Calculated properties

compound & space group & case & theory & remark & result \\
\hline
zinc-blende carborundum & - & vanadium incorporated on the Si sublattice & hybrid DFT (HSE06) & - & transition level ε(+/0) measured from the VBM 1.18 eV; transition level ε(+/0) measured down from the CBM 1.05 eV; transition level ε(0/-) measured from the VBM 2.08 eV; transition level ε(0/-) measured down from the CBM 0.15 eV \\
CrPd2Ni3P3 & Amm2 & - & DFT (r2SCAN) & - & average volume per atom 12.2 Å³ per atom \\
La6CoIn2C & No. 148 & - & DFT (r2SCAN) & - & volumetric mass density 6.34 g/cc \\
Ta2Co2Al & No. 127 & -1.5% biaxial strain in the (001) plane & DFT-LDA & doubtful & E(ε) − E(0) 5.723 meV/atom \\
(100)-oriented NiSi contact on (111)-oriented silicon, with aluminum substituted for silicon at the interface & - & 1.3×10¹⁴ per cm² & hybrid DFT (HSE06) & an idealized interface; the same calculation in r2SCAN failed its lab check & change in the conduction-band Schottky barrier with dopant segregation (doped − undoped) 0.02 eV \\
R-3m As(0001) on Pnma NiSi(011) & - & - & r2SCAN+rVV10 & - & ideal work of separation 1.08 J/m2; shortest distance across the interface 2.28 Å; contact potential difference Φ(As) − Φ(NiSi) -0.233 eV \\
Sr5Mn5O13 & No. 83 & - & r2SCAN+U & - & maximum local moment m_max 3.20 μB; magnetisation μ0M 0.00 T; energy of the lowest non-ferromagnetic order relative to the ferromagnetic state -24 meV per magnetic atom \\
ilmenite-type MgSnO3 & R-3 & - & DFT (r2SCAN) & - & avg. Bader vol. (Mg) 4.8 Å³; avg. Bader vol. (Sn) 10.1 Å³; avg. Bader vol. (O) 13.8 Å³ \\
InU3O10 & No. 2 & - & hybrid DFT (HSE06) & - & computed bandgap 2.74 eV \\
K4Ce3ZrS8 & No. 166 & - & r2SCAN+rVV10 & - & average volume per atom 26.6 Å³ per atom \\
La2SnSe & No. 141 & - & r2SCAN+rVV10 & - & G 33 GPa; Young's modulus (Y) 84 GPa \\
WMoGa & No. 107 & on the lattice of TaMoGa & HSE12s+SOC & - & average DOS within approximately ±0.2 eV of the Fermi level 0.657 states/eV per atom; ⟨vF⟩ 4.633 10⁵ m/s \\
MnFe5(PO4)6 & P1 & - & hybrid DFT (HSE06) & - & computed direct band gap 2.37 eV \\
alpha-AgI3O8 & - & Ag-site vacancy (V(Ag)), site 2a at 0 0 0 & r2SCAN with HSE06 band edges & further charges may be stable & unpaired electron count at charge 0 1; unpaired electron count at charge -1 0.00 \\
RbUTe2Cl & P21/m & - & r2SCAN+rVV10 & - & dNN(U–Cl) 2.61 Å; dNN(U–Te) 3.00 Å; dNN(Rb–Cl) 3.21 Å \\
Zr4CN3 & No. 166 & - & DFT (r2SCAN) & - & lightness (L*) 85; a* coordinate in CIELAB color space 6; CIE 1976 b* coordinate 56; C*ab 57 \\
Zr2TaRh3 & Immm & - & DFT (r2SCAN) & - & dNN(Ta–Rh) 2.63 Å; dNN(Zr–Rh) 2.76 Å \\
In2Sn2S5 & No. 12 & - & r2SCAN+rVV10 shifted to the HSE06 gap & - & n(589 nm) for E ⊥ bc 3.21; b-axis refractive index at 589 nm 3.40; refractive index nc at 589 nm 3.65 \\
C9H13N4NdO9 & No. 2 & - & r2SCAN+rVV10 & - & average volume per atom 8.9 Å³ per atom \\
Sc3ZrSn2C2 & P3m1 & (10-11) surface, ending in Sn over Sc and C and, on the other side, ending in Sc over C & DFT (r2SCAN) & - & mean surface excess energy per unit area 1.47 J/m2; isotropic part of the mean tensile surface stress 1.3 N/m \\
Tl2CdGeTe4 & No. 121 & - & r2SCAN+rVV10 shifted to the HSE06 gap & - & computed absorption onset relative to the band gap 0.56 eV; energy at which direct absorption first reaches 10 per micrometre 1.81 eV; coefficient of direct absorption for 589 nm light 20 per μm; photovoltaic efficiency limit of a 0.5 μm film from direct optical transitions 14.6 % \\
TmMgAu & No. 189 & - & DFT (r2SCAN) & - & average volume per atom 21.8 Å³ per atom \\
MgSb2F12 (magnesium hexafluoroantimonate) & No. 5 & - & r2SCAN+rVV10 & - & mean on-site interatomic force constant (IFC) for Mg 169 N/m; mean on-site interatomic force constant (IFC) for Sb 802 N/m; mean on-site interatomic force constant (IFC) for F 171 N/m \\
Sn4Cd4Te3Se5 & No. 35 & - & r2SCAN+rVV10 & - & electron band mass 0.24 mₑ \\
AgZn2GaSe2S2 & Cm & - & strained cells' levels (r2SCAN, without spin-orbit coupling) & - & conduction-band deformation potential 5.1 eV \\
K5CmO5 & No. 12 & - & DFT (r2SCAN) & - & nearest-neighbour distance d(Cm–O) 2.09 Å; dNN(K–O) 2.57 Å \\
AgGa2S3I & No. 8 & - & DFT (PBEsol) & - & electron band mass 0.20 mₑ \\
Cs2RbAlSb2 & No. 72 & - & r2SCAN+rVV10 shifted to the HSE06 gap & - & computed absorption onset relative to the band gap 0.37 eV; energy at which direct absorption first reaches 10 per micrometre 2.06 eV; coefficient of direct absorption for 589 nm light 10 per μm; photovoltaic efficiency limit of a 0.5 μm film from direct optical transitions 21.0 % \\
Pd5InAs(100) surface & No. 123 & terminated by Pd3As over Pd2In & DFT (r2SCAN) & - & work function Φ 4.87 eV \\
Cu3GeO2(PO4)2 & P21/m & - & hybrid DFT (HSE06) & - & clamped-ion dielectric permittivity ε(∞) 3.22; n 1.80; birefringence 0.079; below-gap reflectance 0.081; clamped-ion polarisability 18.3 Å³ per formula unit \\
Re3Ti on amorphous ZrO2 & - & - & DFT (r2SCAN) & a learned potential made the glass; this method failed a lab check: effective work function on HfO₂ & effective metal work function 4.03 eV \\
MnNi2 & No. 71 & - & DFT (r2SCAN) & - & maximum local moment m_max 3.50 μB; magnetisation μ0M 0.00 T; absolute value of the spin polarization at EF 0.00 %; energy of the lowest non-ferromagnetic order relative to the ferromagnetic state -17 meV per magnetic atom \\